DFT results

r2SCAN predicts that Mg3Cu3In (R-3m) has a volume of the unit cell (hexagonal axes, Z = 3) of 366.8 Å³.
r2SCAN predicts that Y3Mg3RhZn2 (P-62m) has a unit cell volume of 199.8 Å³ and a number of atoms in the cell of 9.
PBEsol predicts that triclinic Pd2 Se3 Sn2 Te5 (P1, No. 1) has a conventional cell volume of 314.8 Å³, a number of atoms in the cell of 12 and a volume per atom of 26.23 Å³.
HSE06 predicts that monoclinic Ac1 Bi1 K2 Te4 (P2/m, No. 10) has a volume of the unit cell (8 atoms) of 316.2 Å³.